{"compound": "IrSi/InAlAs₂ (001) Schottky junction", "method": "DFT-r2SCAN", "interface energy [J/m²]": 1.31}
{"compound": "Os/Cd₂SeTe (110) Schottky junction", "method": "DFT-r2SCAN", "interface energy [J/m²]": 2.48}
{"compound": "VPt₃/ZnO (101̄0) Schottky junction", "method": "DFT-r2SCAN", "interface energy [J/m²]": 1.20}
{"compound": "TaRh₃/Si (110) Schottky junction", "method": "DFT-r2SCAN", "interface energy [J/m²]": -0.73}
{"compound": "ZrPt₃/AlSb (110) Schottky junction", "method": "DFT-r2SCAN", "interface energy [J/m²]": 0.49}
{"compound": "Li on Cd2SeTe(110)", "method": "DFT-r2SCAN", "interface energy [J/m²]": -3.94}
{"compound": "HfNi₂Ga/Ge (110) Schottky junction", "method": "DFT-r2SCAN", "interface energy [J/m²]": 0.44}
{"compound": "PdZn/ZnO (0001) Schottky junction", "method": "DFT-r2SCAN", "interface energy [J/m²]": 1.17}